Computed values

crystal & symmetry & method & result \\
\hline
ZrW$_{5}$N$_{6}$ & No. 164 & PET-OMAD-S (machine-learned potential) & conventional cell volume (12 atoms) 123.6 Å³ \\
NaGaCl$_{3}$Br & No. 9 & DFT (r2SCAN) & conventional cell volume (24 atoms) 720.5 Å³ \\
Cs$_{2}$CaClI$_{3}$ & No. 71 & PET-OMat-S (machine-learned potential) & conventional cell volume (Z = 2) 672.2 Å³; volume per atom 48.01 Å³ \\
Sc$_{4}$AsP$_{3}$S$_{8}$Se$_{8}$ & No. 5 & PET-OMat-S (machine-learned potential) & conventional cell volume 1256 Å³; number of atoms in the cell 48 \\
Sc$_{5}$Pb$_{3}$ & No. 193 & DFT (PBEsol) & conventional cell volume 377.1 Å³; number of atoms in the cell 16; volume per atom 23.57 Å³ \\
Tl$_{2}$TiO$_{5}$ & No. 15 & r2SCAN+rVV10 & conventional cell volume (Z = 4) 407.0 Å³; volume per atom 12.72 Å³ \\
copper(II) metasilicate (CuSiO$_{3}$) & No. 161 & DFT (PBEsol) & conventional cell volume (hexagonal axes) 252.9 Å³; number of atoms in the cell 30 \\
FeTaV$_{2}$O$_{8}$ & No. 65 & r2SCAN+U & conventional cell volume (24 atoms) 251.5 Å³ \\
Ti$_{3}$V$_{2}$Ge$_{3}$ & No. 193 & DFT (r2SCAN) & conventional cell volume (Z = 2) 242.2 Å³ \\
MnBSi & No. 11 & DFT (r2SCAN) & conventional cell volume 58.71 Å³; number of atoms in the cell 6 \\
Sr$_{8}$RuPtO$_{12}$ & No. 148 & DFT (PBEsol) & conventional cell volume (hexagonal axes) 961.9 Å³; number of formula units Z 3; volume per atom 14.57 Å³ \\
La$_{3}$SeS$_{2}$ & No. 164 & r2SCAN+SOC & conventional cell volume 158.9 Å³; number of atoms in the cell 6 \\
Si3Ge5 & P-43m & SCAN & conventional cell volume (8 atoms) 173.1 Å³; volume per atom 21.64 Å³ \\
Ti$_{5}$WRu$_{4}$ & No. 123 & DFT (r2SCAN) & conventional cell volume 147.6 Å³; number of atoms in the cell 10 \\
HgSe & P63/mmc & PET-MAD-S 1.6 (machine-learned potential) & conventional cell volume (4 atoms) 118.8 Å³ \\
Li$_{2}$RuSi$_{3}$ & No. 194 & DFT (r2SCAN) & conventional cell volume (12 atoms) 169.8 Å³; volume per atom 14.15 Å³ \\